Calculated properties

We ran r²SCAN+rVV10 with HSE06 band edges on Na vacancy in RbNaS (space group P4/nmm) (in the growth that favours it most) (remark: further charges may be stable) and found that its formation energy with Fermi level in mid gap is 0.40 eV.